Q: What does r2SCAN give for Ca5Au2Ga2 (space group Cmce)?
A: The reflectivity (450 nm) is 62 %, the reflectivity (550 nm) is 61 %, the reflectivity (633 nm) is 61 % and the reflectivity (650 nm) is 61 %.

Task: estimate the r2SCAN result for Sc3Au4Si4 (space group Immm, No. 71).
Answer: reflectivity (450 nm) 49 %, reflectivity (550 nm) 51 %, reflectivity (633 nm) 52 % and reflectivity (650 nm) 53 %